Simulation summary

trigonal YLu [P-3m1], 2/2 superlattice
functional: SevenNet-0 (machine-learned potential)
remark: doubtful: it relaxed to a cell whose proportions differ from the given one's by over 8%
volume: 31.2 Å³/atom

monoclinic YRhSe3 [C2/m], NM calculation
functional: r2SCAN+rVV10
volume: 21.9 Å³/atom